Q: What does r2SCAN+rVV10 give for GeSb2Se5 (P-1, triclinic)?
A: The ΔEf is -0.2 eV per atom.

Q: What does r²SCAN give for ZnNa2B6O11 (C2/c, monoclinic)?
A: The ΔEf is -2.5 eV per atom.

Q: What does r2SCAN+U+rVV10 give for SnFeLaO5 (P212121, orthorhombic)?
A: The ΔEf is -2.5 eV per atom.

Q: What does r2SCAN+rVV10 give for SiO2 (P-1, triclinic)?
A: The ΔEf is -3.0 eV per atom.
When SiO2 (alpha, P3121) is measured, the formation enthalpy is -910.94 kJ/mol (298 K).